First-principles data

orthorhombic ZrSi (Cmcm) was studied in optB88-vdW, where its density of states within about 0.4 eV of the Fermi energy equals 0.456 states/eV per atom.
Within optPBE-vdW, monoclinic Pt2NiCu2Al7 (Cm) is found to have a density of states within about 0.4 eV of the Fermi energy of 0.434 states/eV per atom.
cubic Ca6AlFeO2 (Fm-3m) was studied in r2SCAN+SOC, where its density of states within about 0.4 eV of the Fermi energy equals 0.828 states/eV per atom, its largest single-site spin moment (m_max) equals 2.894 Bohr magnetons and its largest single-atom μ_orb (magnitude) equals 0.141 Bohr magnetons.
Within DFT (LDA), a neutral Sc-on-Ni antisite (Sc(Ni)) (4-fold site) in hexagonal ScNi6P4 (P-6m2) (33-atom simulation cell) is found to have a density of states within about 0.4 eV of the Fermi energy of 0.521 states/eV per atom.
triclinic Hf5ZrSe8 (P1) (under uniaxial strain of -1% in the [001] direction) was studied in WC, where its density of states within about 0.4 eV of the Fermi energy equals 0.489 states/eV per atom.
Within DFT (r2SCAN), orthorhombic CaLaCu2Si4 (Amm2) is found to have a density of states within about 0.4 eV of the Fermi energy of 0.295 states/eV per atom.
Within mBEEF, an I dopant on a Se site (I(Se)) in hexagonal ScSe (P-6m2) (1 in every 18 substituted) is found to have a density of states within about 0.4 eV of the Fermi energy of 0.979 states/eV per atom.
SnGeIn4Te8 (C2/m) was studied in DFT (r2SCAN), where its density of states within about 0.4 eV of the Fermi energy equals 0.245 states/eV per atom.
Ti5Si3O (P63/mcm) was studied in r2SCAN+rVV10, where its density of states within about 0.4 eV of the Fermi energy equals 0.498 states/eV per atom.
cubic Mo12IrRh3 (Fm-3) was studied in DFT (r2SCAN), where its density of states within about 0.4 eV of the Fermi energy equals 1.109 states/eV per atom.
Within DFT (r2SCAN), Mn2WSi (Ama2) is found to have a density of states within about 0.4 eV of the Fermi energy of 0.950 states/eV per atom, a G_VRH of 129.4 GPa, a polycrystalline Young's modulus (Hill) of 336.7 GPa, a largest normal-mode wavenumber at the simulation cell's Brillouin-zone center of 390.5 cm-1, a ν_VRH of 0.301 and a vL (polycrystal) of 6.427 km s⁻¹.
tetragonal WPd12Sn3 (P4/mmm) was studied in DFT (r2SCAN), where its density of states within about 0.4 eV of the Fermi energy equals 0.490 states/eV per atom.
YScZnIn (P-43m) was studied in r2SCAN+SOC, where its density of states within about 0.4 eV of the Fermi energy equals 0.607 states/eV per atom.
Within DFT (PBEsol), a neutral N interstitial defect (N(i)) in tetragonal Ba2MgAu4Si3 (P-4m2) (40-atom simulation cell) is found to have a density of states within about 0.4 eV of the Fermi energy of 0.387 states/eV per atom.
orthorhombic FeIr5 (Cmmm) (under uniaxial strain of +1.2% in the [100] direction) was studied in TPSS, where its density of states within about 0.4 eV of the Fermi energy equals 1.044 states/eV per atom and its largest single-site spin moment (m_max) equals 2.659 Bohr magnetons.
Within DFT (r2SCAN), a K dopant on a Ca site (K(Ca)) in cubic BaSrCaFeO6 (F-43m) (1 in every 4 substituted) (remark: doubtful) is found to have a density of states within about 0.4 eV of the Fermi energy of 0.283 states/eV per atom and a total spin moment per cell of 13 Bohr magnetons.